orthorhombic SnGe2 in #58
functional: GAM
calculated energy gap: 0.00 eV

monoclinic Cr5CsS8 in #12, at 0.5 GPa
functional: r2SCAN
calculated energy gap: 0.81 eV

Ti3VSe3Te5 in P3m1
functional: HSE06
calculated energy gap: 0.00 eV

monoclinic Lu2SiPO6N in #8
functional: HSE06
calculated energy gap: 5.60 eV

pyrochlore Zr2Nd2O7
functional: GW (G0W0 from r²SCAN)
remark: 4f levels left out
calculated energy gap: 5.60 eV

tetragonal B2CTe in #122
functional: HSE06
calculated energy gap: 0.91 eV

Cs2TcI5Cl in I4mm
functional: HSE06
calculated energy gap: 1.91 eV

MgCdSeTe in R3m
functional: HSE06
calculated energy gap: 1.80 eV